Simulation summary

When the Cs-Ba-Bi compound Cs2Ba3Bi4 (Pnma) is calculated with r2SCAN+rVV10, the magnetic moment is 0.00 μ_B/atom.

When copper iron oxide (Cu6FeO8) (Fm-3m) is calculated with r2SCAN+U, the magnetic moment is 0.27 μ_B/atom.

When gadolinium copper oxide (GdCu2O4) (C2/c) is calculated with r2SCAN+U, the magnetic moment is 0.00 μ_B/atom.

We ran r2SCAN meta-GGA on calcium iron germanide (Ca2FeGe2) (C2/m) and found that its magnetic moment is 0.00 μ_B/atom.